| formula | space group | method | remark | result |
|---|---|---|---|---|
| tungsten titanium vanadium oxide WTiV₂O₈ | C2/m, No. 12 | PBE | - | conventional cell volume (24 atoms) 257.0 Å³; volume per atom 10.71 Å³ |
| intermetallic Nb₂Mn₃Sn | R3̄m, No. 166 | HISS | doubtful | conventional cell volume (hexagonal axes, 18 atoms) 320.4 Å³ |
| titanium zinc nitride Ti₄ZnN₂ | Cmcm, No. 63 | r²SCAN | - | conventional cell volume (Z = 4) 343.3 Å³ |
| ScAgTe2 | P-3m1 | r²SCAN | - | conventional cell volume 106.1 Å³; number of formula units Z 1 |
| SnGe₂O₆ | C2/c, No. 15 | r²SCAN | - | conventional cell volume (Z = 4) 478.4 Å³ |
| BaSr₂TiWO₈ | R3m, No. 160 | PBEsol | - | conventional cell volume (hexagonal axes, Z = 3) 605.8 Å³ |
| intermetallic VRhPd | I4mm, No. 107 | r²SCAN | - | conventional cell volume (Z = 2) 84.18 Å³ |
| D022 niobium trialuminide | - | PBEsol | - | conventional cell volume 125.3 Å³; number of formula units Z 2 |
| Pt₅Se₆Te₄ | P3̄m1, No. 164 | r²SCAN+D3(BJ) | - | conventional cell volume (15 atoms) 332.6 Å³ |
| CsCl-type HfRu | - | r²SCAN | - | conventional cell volume 33.57 Å³; number of atoms in the cell 2 |
| germanium diselenide | I4₁/amd, No. 141 | MACE-MPA-0 (machine-learned potential) | - | conventional cell volume 266.2 Å³; number of formula units Z 4; volume per atom 22.18 Å³ |
| radium lanthanum gold sulfide RaLaAuS₃ | Cmcm, No. 63 | r²SCAN+rVV10 | - | conventional cell volume 634.1 Å³; number of formula units Z 4; volume per atom 26.42 Å³ |
| Lu5Ni19B6 | P6/mmm | r²SCAN | - | conventional cell volume (Z = 1) 347.7 Å³ |
| TaFeRhAl | F-43m | r²SCAN | - | conventional cell volume 225.3 Å³; number of formula units Z 4; volume per atom 14.08 Å³ |
| scandium aluminum oxide Sc₃AlO | Pm3̄m, No. 221 | r²SCAN | - | conventional cell volume (5 atoms) 83.50 Å³ |
| europium tantalum oxide EuTa₂O₆ | P4/mmm, No. 123 | PBE | - | conventional cell volume 126.0 Å³; number of atoms in the cell 9 |
| mercuric telluride | F4̄3m, No. 216 | N12-SX | - | conventional cell volume (Z = 4) 283.8 Å³; volume per atom 35.47 Å³ |
| Ti₂Ni₂GeSi | P2₁/m, No. 11 | PBEsol | - | conventional cell volume 157.9 Å³; number of atoms in the cell 12; volume per atom 13.16 Å³ |
| TiPdCu2 | Pmmn | r²SCAN | - | conventional cell volume (8 atoms) 107.2 Å³ |
| indium gallium antimonide InGa₃Sb₄ | R3m, No. 160 | PET-OMat-S (machine-learned potential) | - | conventional cell volume (hexagonal axes) 759.9 Å³; number of formula units Z 3 |
| Nd(OH)3 | P63/m | r²SCAN+rVV10 | - | conventional cell volume 131.9 Å³; number of atoms in the cell 14 |
| CdAg₂C₂O₆ | P3̄, No. 147 | r²SCAN+rVV10 | - | conventional cell volume (11 atoms) 139.9 Å³; volume per atom 12.72 Å³ |
| Hg6S2Se3Te | P3m1 | PET-OMAD-S+D3(BJ) (machine-learned potential) | - | conventional cell volume (Z = 1) 330.5 Å³; volume per atom 27.55 Å³ |
| W₂SSe₃ | P3m1, No. 156 | PBE+D3(BJ) | - | conventional cell volume (6 atoms) 115.3 Å³ |